First-principles data

With r²SCAN+rVV10, we obtain for Fm-3m Ag(100) on Fm-3m ZrN(100) a W$_{sep}$ of 1.60 J/m2, a closest atomic contact across the interface of 2.59 Å and a contact potential difference Φ(film) − Φ(substrate) of 2.16 eV.
Calculations on a N dopant on an O site in orthorhombic PtP$_2$O$_6$ (space group Pmna) (Wyckoff position 4g (0.25, 0.35, 0.25)) with r²SCAN with HSE06 band edges (remark: further charges may be stable) yield a PL FWHM (300 K, electron capture, initial charge 0) of 0.64 eV.